Simulation summary

r2SCAN gives Hf2NiRhCu2Al2 (space group P-4m2) an absorptive part of the interband relative permittivity at 0.5 eV of 19, an absorptive part of the interband relative permittivity at 0.75 eV of 30, an absorptive part of the interband relative permittivity at 1 eV of 41, an absorptive part of the interband relative permittivity at 1.25 eV of 32, an absorptive part of the interband relative permittivity at 1.5 eV of 21 and an absorptive part of the interband relative permittivity at 2 eV of 11. r2SCAN predicts that Cu$_4$Mg$_2$Sr (space group I4/mcm) has an absorptive part of the interband relative permittivity at 3 eV of 7.4 and an absorptive part of the interband relative permittivity at 5 eV of 3.4. r2SCAN predicts that ErCd3 (space group Cmcm) has an absorptive part of the interband relative permittivity at 3 eV of 12 and an absorptive part of the interband relative permittivity at 5 eV of 5.6. r2SCAN gives CuIr$_2$Sn$_4$ (space group R$\bar{3}$m) an absorptive part of the interband relative permittivity at 0.5 eV of 54, an absorptive part of the interband relative permittivity at 0.75 eV of 38, an absorptive part of the interband relative permittivity at 1 eV of 27, an absorptive part of the interband relative permittivity at 1.25 eV of 22, an absorptive part of the interband relative permittivity at 1.5 eV of 19 and an absorptive part of the interband relative permittivity at 2 eV of 17. r2SCAN predicts that Zr2NbRu (space group P4/mmm) has an absorptive part of the interband relative permittivity at 0.5 eV of 98, an absorptive part of the interband relative permittivity at 0.75 eV of 51, an absorptive part of the interband relative permittivity at 1 eV of 40, an absorptive part of the interband relative permittivity at 1.25 eV of 27, an absorptive part of the interband relative permittivity at 1.5 eV of 25 and an absorptive part of the interband relative permittivity at 2 eV of 18. r2SCAN predicts that Au$_6$Sc$_2$Zr (space group C2/m) has an absorptive part of the interband relative permittivity at 0.5 eV of 88, an absorptive part of the interband relative permittivity at 0.75 eV of 47, an absorptive part of the interband relative permittivity at 1 eV of 28, an absorptive part of the interband relative permittivity at 1.25 eV of 18, an absorptive part of the interband relative permittivity at 1.5 eV of 18 and an absorptive part of the interband relative permittivity at 2 eV of 17. r2SCAN predicts that AlFeHf (space group Imma) has an absorptive part of the interband relative permittivity at 0.5 eV of 48, an absorptive part of the interband relative permittivity at 0.75 eV of 44, an absorptive part of the interband relative permittivity at 1 eV of 34, an absorptive part of the interband relative permittivity at 1.25 eV of 29, an absorptive part of the interband relative permittivity at 1.5 eV of 25 and an absorptive part of the interband relative permittivity at 2 eV of 20. r2SCAN predicts that HoRhSi (space group Pnma) has an absorptive part of the interband relative permittivity at 3 eV of 12 and an absorptive part of the interband relative permittivity at 5 eV of 7.7. r2SCAN gives NiSiZn (space group P4/nmm) an absorptive part of the interband relative permittivity at 0.5 eV of 39, an absorptive part of the interband relative permittivity at 0.75 eV of 32, an absorptive part of the interband relative permittivity at 1 eV of 25, an absorptive part of the interband relative permittivity at 1.25 eV of 15, an absorptive part of the interband relative permittivity at 1.5 eV of 12 and an absorptive part of the interband relative permittivity at 2 eV of 11. r2SCAN predicts that Au$_2$Mg$_2$Zn (space group Immm) has an absorptive part of the interband relative permittivity at 0.5 eV of 75, an absorptive part of the interband relative permittivity at 0.75 eV of 37, an absorptive part of the interband relative permittivity at 1 eV of 16, an absorptive part of the interband relative permittivity at 1.25 eV of 9.1, an absorptive part of the interband relative permittivity at 1.5 eV of 6.8 and an absorptive part of the interband relative permittivity at 2 eV of 15. r2SCAN predicts that GeLaZn$_2$ (space group P4/mmm) has an absorptive part of the interband relative permittivity at 3 eV of 8.6 and an absorptive part of the interband relative permittivity at 5 eV of 6.2. r2SCAN predicts that Ni$_3$Sn$_2$Ti$_2$ (space group R3m) has an absorptive part of the interband relative permittivity at 0.5 eV of 40, an absorptive part of the interband relative permittivity at 0.75 eV of 32, an absorptive part of the interband relative permittivity at 1 eV of 20, an absorptive part of the interband relative permittivity at 1.25 eV of 18, an absorptive part of the interband relative permittivity at 1.5 eV of 24 and an absorptive part of the interband relative permittivity at 2 eV of 15. r²SCAN+rVV10 gives Au$_4$Bi$_2$SbSn (space group I4/mmm) an absorptive part of the interband relative permittivity at 0.5 eV of 126, an absorptive part of the interband relative permittivity at 0.75 eV of 50, an absorptive part of the interband relative permittivity at 1 eV of 33, an absorptive part of the interband relative permittivity at 1.25 eV of 32, an absorptive part of the interband relative permittivity at 1.5 eV of 29 and an absorptive part of the interband relative permittivity at 2 eV of 21. r2SCAN gives Zr (space group P6$_3$/mmc) an absorptive part of the interband relative permittivity at 3 eV of 15 and an absorptive part of the interband relative permittivity at 5 eV of 7.4. r2SCAN predicts that NSbZr$_3$ (space group Cmcm) has an absorptive part of the interband relative permittivity at 3 eV of 11 and an absorptive part of the interband relative permittivity at 5 eV of 9.2. r2SCAN gives CuPt$_2$Zn$_4$ (space group P2$_1$/c) an absorptive part of the interband relative permittivity at 0.5 eV of 54, an absorptive part of the interband relative permittivity at 0.75 eV of 36, an absorptive part of the interband relative permittivity at 1 eV of 22, an absorptive part of the interband relative permittivity at 1.25 eV of 26, an absorptive part of the interband relative permittivity at 1.5 eV of 21 and an absorptive part of the interband relative permittivity at 2 eV of 13.